Calculated properties

Within r²SCAN+rVV10, monoclinic CsKHfSe₃ in C2/c, No. 15 is found to have a n(Cs 5p) per atom summed over filled states of 6.0, an occupied Cs 5p band center relative to the valence band maximum of -8.10 eV, a n(K 3p) per atom summed over filled states of 6.0, an occupied K 3p band center relative to the valence band maximum of -13.46 eV, a n(Hf 5d) per atom summed over filled states of 2.7 and a n(Se 4p) per atom summed over filled states of 4.9.
SrGaSb in Pnma was studied in PET-OMAD-S (machine-learned potential), where its lowest ω_opt(Γ) (< 0 if imaginary) equals 30.12 cm-1.
The (Vac_C–Ge_C) defect complex in diamond (C) was studied in hybrid DFT (HSE06), where its E_b for p-type limit, E_F = E_v (positive if bound) equals 5.23 eV, its E_b for E_F = E_v + E_g/2 (positive if bound) equals 6.18 eV, its E_b for n-type limit, E_F = E_c (positive if bound) equals 8.21 eV and its E_b for neutral defects (positive if bound) equals 5.86 eV.
Within r²SCAN+rVV10 with HSE06 band edges, the point defect B_Sn in tetragonal Ga₄SnSb₂Se in I-42m, No. 121 (at the allowed chemical potentials that minimize its formation energy) is found to have a formation energy with the Fermi level at midgap of 1.19 eV.
Within DFT (r2SCAN), HfTiCSe in P63mc is found to have a principal EFG component V_zz at the Hf site of 6.10 ×10²¹ V/m², a η_Q(Hf) of 0.00, a Hf quadrupolar coupling magnitude of 497 MHz, a highest Hf NQR frequency of 107 MHz, a principal EFG component V_zz at the Ti site of 0.86 ×10²¹ V/m² and a η_Q(Ti) of 0.00.
Electrons in orthorhombic Ba(OH)₂·3H₂O in Pnma, No. 62 was studied in HSE06 with spin–orbit coupling, where its S at carrier concentration 1e+18 cm⁻³ and T = 900 K equals -537 μV K⁻¹, its S at carrier concentration 1e+19 cm⁻³ and T = 900 K equals -341 μV K⁻¹ and its S at carrier concentration 1e+20 cm⁻³ and T = 900 K equals -159 μV K⁻¹.
A random alloy of Y0.75Sc0.25VO4 in I41/a was studied in hybrid DFT (HSE06), where its calculated electronic band gap E_g with SOC included equals 4.35 eV, its calculated minimum direct band gap equals 4.35 eV and its calculated band gap bowing parameter equals 0.23 eV.
Within r²SCAN+rVV10, tetragonal Fr₂K₅O₂Cl₃ in I4/mmm, No. 139 is found to have a principal EFG component V_zz at the Fr site of -22.7 ×10²¹ V/m², a η_Q(Fr) of 0.00, a principal EFG component V_zz at the O site of 0.33 ×10²¹ V/m², a η_Q(O) of 0.00, an O quadrupolar coupling magnitude of 0.204 MHz and a highest O NQR frequency of 0.061 MHz.